Computed values

Calculations on trigonal Hf3Ta3Al2C4 (P3m1) with GGA-PBEsol yield a cell volume V (Z = 1) of 167.8 Å³.